Simulation summary

- ScGe₂InSe₅ (P3m1): rev-vdW-DF2 volume of the conventional unit cell (9 atoms) 218.3 Å³
- AgBe₂AlTe₄ (I4̄): r2SCAN+rVV10 volume of the conventional unit cell 415.8 Å³, number of atoms in the cell 16
- BaBi2O6 (P-31m): LDA volume of the conventional unit cell 152.7 Å³, number of atoms in the cell 9
- CaScSe2 (P4/nmm): PBEsol volume of the conventional unit cell (Z = 2) 177.1 Å³, volume per atom 22.13 Å³
- Hf₂OsIn₃ (P6₃/mmc): r2SCAN+SOC volume of the conventional unit cell (12 atoms) 238.0 Å³, volume per atom 19.83 Å³
- zinc-blende HgSe: MACE-MPA-0 (machine-learned potential) volume of the conventional unit cell 248.9 Å³, number of atoms in the cell 8
- Ge3C4 (C2/m): r²SCAN volume of the conventional unit cell (28 atoms) 312.7 Å³, volume per atom 11.17 Å³
- Sr₂PdPtBi₂ (Pc): SOGGA volume of the conventional unit cell 331.8 Å³, number of atoms in the cell 12
- Li₂RhGa (F4̄3m): LDA volume of the conventional unit cell 201.7 Å³, number of formula units Z 4
- Nb₅Se₂ (I4/mmm): optB86b-vdW volume of the conventional unit cell 262.5 Å³, number of atoms in the cell 14
- alpha-Mn₂O₃ (Pbca): PET-OMATPES (a learned potential that was trained on r2SCAN), at its own relaxed structure and not DFT's (remark: in space group Pa-3) volume of the conventional unit cell (80 atoms) 832.8 Å³, volume per atom 10.41 Å³
- zircon LuVO₄: PET-MAD-S 1.6 (machine-learned potential) volume of the conventional unit cell 305.8 Å³, number of formula units Z 4
- HoMgSn (I4/mmm): r²SCAN volume of the conventional unit cell 301.1 Å³, number of atoms in the cell 12
- rock-salt ZrN: HSE12s volume of the conventional unit cell (8 atoms) 94.43 Å³
- Cd₅Si₂As₆ (P2₁2₁2₁): r2SCAN+rVV10 volume of the conventional unit cell (Z = 4) 1261 Å³
- Ta₄CoNi₃Si₄ (Pm): MACE-MPA-0 (machine-learned potential) volume of the conventional unit cell (12 atoms) 159.9 Å³, volume per atom 13.32 Å³